Cu8Ir (I4/mmm), uniaxially strained by +1.5% along [110], zero transverse strain
functional: PET-MAD-S 1.6 (machine-learned potential)
lowest zone-center optical phonon frequency (negative if imaginary): 116.1 1/cm

AlInN2 (R3m)
functional: r2SCAN meta-GGA
lowest zone-center optical phonon frequency (negative if imaginary): 64.58 1/cm

In4SSe3 (P2/m)
functional: PET-OMAD-S+D3(BJ) (machine-learned potential)
lowest zone-center optical phonon frequency (negative if imaginary): 21.34 1/cm

Ge9Sn5 (R3m)
functional: GGA-PBEsol
remark: metallic, and in good metals electrons carry most of the heat; the lattice part leaves out scattering by electrons, so may be too high
lowest zone-center optical phonon frequency (negative if imaginary): 27.19 1/cm
lattice thermal conductivity at 300 K, averaged over x, y and z: 15.64 W/m-K
300 K lattice thermal conductivity (LTC) transverse to the c axis: 17.12 W/m-K
direction-averaged lattice contribution to the thermal conductivity at 300 K with every element isotopically pure: 16.75 W/m-K